DFT results

r²SCAN predicts that Sc2Ir5AlB2 (P4/mbm) has a net magnetic moment of 0.00 μB per formula unit.